First-principles data

TcAs in Pnma, #62 | r2SCAN+rVV10 | total magnetic moment: 0.00 μB per formula unit
chalcopyrite CuGaS₂ in I4̄2d, #122 | r2SCAN+rVV10 | total magnetic moment: 0.00 μB per formula unit
CrTaO4 in Cmcm | PBE (remark: another spin order may be lower) | total magnetic moment: 3.0 μB/formula unit
MnAlBSnO₆ in R3, #146 | r2SCAN (remark: another spin order may be lower) | net magnetic moment: 5.00 μB per formula unit
Bi₇VSb₂₄S₄₈ in Cm, #8 | r2SCAN+rVV10 (remark: the magnetic order is undecided) | magnetic moment: 2.00 μB per formula unit
CeOsGe in P4/nmm | r2SCAN | total magnetic moment: 0.00 μB per formula unit
Pd₅AlI₂ in I4/mmm, #139 | rev-vdW-DF2 | magnetic moment: 0.00 μB/formula unit
Hf2ZrTa3Cr6 in Cmmm | optB88-vdW (remark: another spin order may be lower) | total magnetic moment: 6.24 μB/formula unit
ReO₃ in I4₁/amd, #141 | r2SCAN | total spin moment per formula unit: 0.00 μB
Chevrel-phase LaMo₆Se₈ | r2SCAN (remark: the magnetic order is undecided) | total spin moment: 0.68 μB per formula unit
scheelite-type SrMoO4 in I41/a | r2SCAN | net magnetic moment: 0.00 μB per formula unit
Cs₂MgI₂Br₂ in I4/mmm, #139 | r2SCAN | total magnetic moment per formula unit: 0.00 μB